Simulation summary

Calculations on BaIrCuAl5 in Imm2, No. 44 with r²SCAN yield a phonon energy below which half of the resistivity at 77 K lies of 13 meV.
Calculations on TbRu2Si2 in I4/mmm, No. 139 with r²SCAN yield a phonon energy below which half of the resistivity at 77 K lies of 14 meV.
Calculations on niobium triselenide in P21/m, No. 11 with PBEsol yield a phonon energy below which half of the resistivity at 77 K lies of 9.5 meV.
Calculations on TaNbPt2 in Cmmm with r²SCAN yield a phonon energy below which half of the resistivity at 77 K lies of 15 meV.
Calculations on BaCaMg17 in R3m, No. 160 with r²SCAN yield a phonon energy below which half of the resistivity at 77 K lies of 15 meV.
Calculations on Sc5Bi4Te in I4/m with r²SCAN yield a phonon energy below which half of the resistivity at 77 K lies of 19 meV.
With r²SCAN, we obtain for dinickel boride in I4/mcm, No. 140 a phonon energy below which half of the resistivity at 77 K lies of 21 meV.
With PBEsol, we obtain for Ti5As3 in Pnma, No. 62 a phonon energy below which half of the resistivity at 77 K lies of 14 meV.
With r²SCAN, we obtain for ErNiP in P63/mmc a phonon energy below which half of the resistivity at 77 K lies of 13 meV.
Calculations on KCu4Se3 in P4/mmm with r²SCAN yield a phonon energy below which half of the resistivity at 77 K lies of 5.0 meV.
Calculations on W3Mo in Immm with r²SCAN yield a phonon energy below which half of the resistivity at 77 K lies of 19 meV.
Calculations on Y2RuPd in P4/mmm, No. 123 with r²SCAN yield a phonon energy below which half of the resistivity at 77 K lies of 13 meV.
With r²SCAN, we obtain for NbH in Cccm a phonon energy below which half of the resistivity at 77 K lies of 20 meV.
With r²SCAN, we obtain for La6Sn3O2 in I4/mmm, No. 139 a phonon energy below which half of the resistivity at 77 K lies of 11 meV.